Simulation summary

BaO16Ta6 in Amm2 | r²SCANh | unit-cell volume 599.8 Å³ | number of formula units Z 2
Ca2Pb in Pnma | PET-OMat-S+D3(BJ) (machine-learned potential) | unit cell volume 364.4 Å³ | number of atoms in the cell 12 | volume per atom 30.36 Å³
Sn4Ge2Si3C3 in P1 | MACE-MPA-0 (machine-learned potential) | unit cell volume 234.9 Å³ | number of formula units Z 1
MoPtSi in Cmmm | DFT (r2SCAN) | unit cell volume 175.6 Å³ | number of atoms in the cell 12